Simulation summary

Compound	Space group	Method	Result
BiPt2O6	P-31m	r2SCAN	quadrupole coupling size (O) 8.88 MHz; highest NQR line (O) 2.66 MHz
ScInTe3	Cmc21	r2SCAN+rVV10	quadrupole coupling size (In) 81.6 MHz; highest NQR line (In) 13.1 MHz
La12Ru6Bi	Im-3	r2SCAN	quadrupole coupling size (Ru) 67.1 MHz; highest NQR line (Ru) 17.8 MHz; field gradient Vzz (Bi) 0.00 ×10²¹ V/m²
Mn2Ir9Zn	P4/mmm	r2SCAN	quadrupole coupling size (Zn) 2.49 MHz; highest NQR line (Zn) 0.747 MHz
SrCuCrSe3	Cmcm	r2SCAN	quadrupole coupling size (Cu) 5.74 MHz; highest NQR line (Cu) 2.87 MHz; field gradient Vzz (Cr) 0.88 ×10²¹ V/m²; field gradient's asymmetry (Cr) 0.69; quadrupole coupling size (Cr) 3.18 MHz; highest NQR line (Cr) 1.71 MHz
C15H18ClNO4S	P21	r2SCAN+rVV10	quadrupole coupling size (S) 45.5 MHz; highest NQR line (S) 24.0 MHz; field gradient Vzz (Cl) 35.1 ×10²¹ V/m²; field gradient's asymmetry (Cl) 0.12; quadrupole coupling size (Cl) 69.3 MHz; highest NQR line (Cl) 34.7 MHz
Na2MnTiS4	P2/m	r2SCAN	quadrupole coupling size (Ti) 5.35 MHz; highest NQR line (Ti) 1.05 MHz
LaYAlGe	Amm2	r2SCAN	quadrupole coupling size (Ge) 13.7 MHz; highest NQR line (Ge) 2.17 MHz